## RbKTe (space group P4/nmm)
GW (G0W0@r²SCAN) results
calculated minimum direct energy gap: 3.498 eV

## RbC8 (space group Fddd)
DFT (r2SCAN) results
volume-normalized absorption cross section of a small nanosphere in water (400–700 nm): 29 μm²/μm³
volume-normalized absorption cross section of a small nanosphere in water (700–1350 nm): 12 μm²/μm³

## Ba₂MgPd (space group R3m)
r²SCAN+rVV10 results
exfoliation energy per unit area: 33.8 meV/Å^2
energy per atom required to isolate a layer from the bulk: 159 meV/atom
monolayer density of states at the Fermi level: 0.72 per eV per atom
work function of the layer: 2.62 eV
out-of-plane distance between a layer's outermost nuclei: 4.45 Å

## La8CN3 (space group C2/m)
r²SCAN+rVV10 results
plasma frequency ωp: 2.58 eV
root-mean-square Fermi velocity: 3.83 ×10⁵ m/s
bulk resistivity × electron mean free path: 30.4 ×10⁻¹⁶ Ω m²
ωp,min: 1.97 eV
highest plasma frequency ωp in any direction: 2.91 eV
resistivity scaling figure of merit ρλ for the best axis: 25.0 ×10⁻¹⁶ Ω m²

## LiPrGe2 (space group Pnma), (102) surface, ending in Pr over Pr and Li
DFT (r2SCAN) results
Δz of surface Pr (positive away from the slab center): -0.28 Å

## Ra₂Nb₅O₉ (space group P4/mmm)
DFT (r2SCAN) results
mass per unit volume: 8.06 g/cm^3
energy above the lowest-energy combination of other phases: -13 meV/atom
atomisation energy per atom: 6.55 eV atom⁻¹
DOS at EF: 0.14 per eV per atom

## Ba₃Sr₂Ca₄Mg₃Si₆O₂₄ (space group P3)
DFT (r2SCAN) results
average volume per atom: 12.6 Å³/atom

## Co₃Rh₂ (space group Immm)
DFT (r2SCAN) results
absorptive part of the interband relative permittivity at 0.5 eV: 100
absorptive part of the interband relative permittivity at 0.75 eV: 51
absorptive part of the interband relative permittivity at 1 eV: 36
absorptive part of the interband relative permittivity at 1.25 eV: 36
absorptive part of the interband relative permittivity at 1.5 eV: 33
absorptive part of the interband relative permittivity at 2 eV: 30